First-principles data

When tetragonal LiZr₈CoPd₈Pb₈ (space group P4̄2m) is calculated with r²SCAN, the energy of the lowest non-ferromagnetic order relative to the ferromagnetic state is -7 meV per magnetic atom.
We ran r²SCAN on hexagonal MnNiGe and found that its energy of the lowest non-ferromagnetic order relative to the ferromagnetic state is -17 meV per magnetic atom.